Computed values

Q: What does DFT-r2SCAN give for B<sub>4</sub>ReTb (Pbam)?
A: The field gradient Vzz (Re) is 9.37 ×10²¹ V/m², the field gradient's asymmetry (Re) is 0.49, the quadrupole coupling size (Re) is 439 MHz and the highest NQR line (Re) is 126 MHz.

Q: What does DFT-r2SCAN give for BaF<sub>6</sub>KSc (P-31c)?
A: The field gradient Vzz (F) is 2.72 ×10²¹ V/m² and the field gradient's asymmetry (F) is 0.43.

Task: estimate the DFT-r2SCAN result for Al<sub>3</sub>MgZr<sub>5</sub> (P6<sub>3</sub>/mcm).
Answer: field gradient Vzz (Mg) -0.47 ×10²¹ V/m², field gradient's asymmetry (Mg) 0.00, quadrupole coupling size (Mg) 2.27 MHz, highest NQR line (Mg) 0.682 MHz, field gradient Vzz (Al) -1.29 ×10²¹ V/m² and field gradient's asymmetry (Al) 0.43

Q: What does DFT-r2SCAN give for P<sub>2</sub>RhTi<sub>6</sub> (P-62m)?
A: The field gradient Vzz (Rh) is 19.4 ×10²¹ V/m², the field gradient's asymmetry (Rh) is 0.00, the field gradient Vzz (P) is 0.69 ×10²¹ V/m² and the field gradient's asymmetry (P) is 0.00.

Q: What does r2SCAN+U give for CoCuMnO<sub>4</sub> (P4<sub>1</sub>22)?
A: The field gradient Vzz (Cu) is -1.45 ×10²¹ V/m², the field gradient's asymmetry (Cu) is 0.94, the quadrupole coupling size (Cu) is 7.71 MHz, the highest NQR line (Cu) is 4.38 MHz, the field gradient Vzz (Co) is 1.06 ×10²¹ V/m² and the field gradient's asymmetry (Co) is 0.03.

Task: estimate the r2SCAN+U result for Rb2PuBr4Cl2 (C2/m).
Answer: field gradient Vzz (Rb) -1.28 ×10²¹ V/m², field gradient's asymmetry (Rb) 0.07, quadrupole coupling size (Rb) 4.12 MHz, highest NQR line (Rb) 2.06 MHz, field gradient Vzz (Br) 11.0 ×10²¹ V/m² and field gradient's asymmetry (Br) 0.20

Q: What does r2SCAN+U give for NiO<sub>6</sub>Pd<sub>2</sub>Rb<sub>2</sub> (C2/m)?
A: The field gradient Vzz (Rb) is -12.3 ×10²¹ V/m², the field gradient's asymmetry (Rb) is 0.05, the quadrupole coupling size (Rb) is 39.7 MHz, the highest NQR line (Rb) is 19.9 MHz, the field gradient Vzz (Ni) is 0.92 ×10²¹ V/m² and the field gradient's asymmetry (Ni) is 0.50.

Task: estimate the DFT-r2SCAN result for Sc3Ti4 (P63/m).
Answer: field gradient Vzz (Sc) 1.93 ×10²¹ V/m², field gradient's asymmetry (Sc) 0.97, quadrupole coupling size (Sc) 10.3 MHz and highest NQR line (Sc) 1.98 MHz

Task: estimate the DFT-r2SCAN result for MoNi12Cu3 (P4/mmm).
Answer: field gradient Vzz (Mo) 1.03 ×10²¹ V/m², field gradient's asymmetry (Mo) 0.00, quadrupole coupling size (Mo) 0.545 MHz and highest NQR line (Mo) 0.164 MHz

Task: estimate the DFT-r2SCAN result for MgHfZn3 (Cmcm).
Answer: field gradient Vzz (Mg) -0.34 ×10²¹ V/m², field gradient's asymmetry (Mg) 0.51, quadrupole coupling size (Mg) 1.63 MHz, highest NQR line (Mg) 0.466 MHz, field gradient Vzz (Hf) -30.2 ×10²¹ V/m² and field gradient's asymmetry (Hf) 0.10

Q: What does DFT-r2SCAN give for KP<sub>2</sub>S<sub>7</sub>V (C2)?
A: The field gradient Vzz (K) is 1.04 ×10²¹ V/m², the field gradient's asymmetry (K) is 0.79, the quadrupole coupling size (K) is 1.52 MHz, the highest NQR line (K) is 0.836 MHz, the field gradient Vzz (V) is -7.77 ×10²¹ V/m² and the field gradient's asymmetry (V) is 0.20.

Q: What does r2SCAN+U give for Cd<sub>2</sub>NiO<sub>6</sub>Te (P2<sub>1</sub>/c)?
A: The field gradient Vzz (Cd) is -6.47 ×10²¹ V/m², the field gradient's asymmetry (Cd) is 0.35, the field gradient Vzz (Ni) is -1.40 ×10²¹ V/m², the field gradient's asymmetry (Ni) is 0.91, the quadrupole coupling size (Ni) is 5.50 MHz and the highest NQR line (Ni) is 3.11 MHz.

Q: What does DFT-r2SCAN give for Ca<sub>2</sub>Ge<sub>3</sub>Pt<sub>4</sub>Sn (P-4m2)?
A: The field gradient Vzz (Ca) is 0.95 ×10²¹ V/m², the field gradient's asymmetry (Ca) is 0.21, the quadrupole coupling size (Ca) is 0.936 MHz, the highest NQR line (Ca) is 0.200 MHz, the field gradient Vzz (Sn) is -14.3 ×10²¹ V/m² and the field gradient's asymmetry (Sn) is 0.00.

Q: What does DFT-r2SCAN give for Sc4SbP2 (Cmcm)?
A: The field gradient Vzz (Sb) is -10.2 ×10²¹ V/m², the field gradient's asymmetry (Sb) is 0.61, the quadrupole coupling size (Sb) is 134 MHz, the highest NQR line (Sb) is 37.9 MHz, the field gradient Vzz (P) is -1.02 ×10²¹ V/m² and the field gradient's asymmetry (P) is 0.15.

Task: estimate the DFT-r2SCAN result for Ga<sub>2</sub>TeY<sub>4</sub> (I-42d).
Answer: field gradient Vzz (Te) 11.6 ×10²¹ V/m² and field gradient's asymmetry (Te) 0.00

Q: What does r2SCAN+U+rVV10 give for I<sub>6</sub>RbTlV (P312)?
A: The field gradient Vzz (V) is 0.30 ×10²¹ V/m², the field gradient's asymmetry (V) is 0.48, the quadrupole coupling size (V) is 0.381 MHz, the highest NQR line (V) is 0.080 MHz, the field gradient Vzz (I) is -33.9 ×10²¹ V/m² and the field gradient's asymmetry (I) is 0.92.